DFT results

Task: estimate the MACE-MPA-0 (machine-learned potential) result for AlPd$_{5}$ (Pmmn) (remark: without LO-TO splitting).
Answer: highest zone-center phonon 216 cm⁻¹

Q: What does r²SCAN give for IrNi$_{2}$Sr (R3m)?
A: The volume is 20 Å³ per atom.